1. tetragonal LaCuZnGa2 (I-4m2): r2SCAN formation energy -0.54 eV per atom
2. trigonal BaYbCu2P2 (P-3m1): r2SCAN formation energy -0.97 eV per atom
3. orthorhombic SrMnF4 (Cmc21): r²SCAN+U formation energy -3.56 eV per atom
4. cubic ordered LaAs0.25P0.75 (Pm-3m): r²SCAN+rVV10 formation energy -1.82 eV per atom